First-principles data

Crystal & Symmetry & Functional & Average net Bader charge per La atom [e] & Average net Bader charge per Rh atom [e] & Average net Bader charge per Ga atom [e] \\
\hline
La₃RhGa₂ & Pnma, #62 & r2SCAN meta-GGA & 1.22 & -1.34 & -1.16 \\